DFT results

Crystal  Symmetry  Case  Theory  Third-order force as a percentage of the second-order force for classical thermal displacements  % of heat-carrying phonon scattering from 4ph processes  100 × κC/(κP + κC)
HfSnS3  Pnma, No. 62  at T = 600 K  r2SCAN+rVV10  25  22  18
MgGa4O7  C2/c, No. 15  at T = 600 K  r²SCAN  22  24  22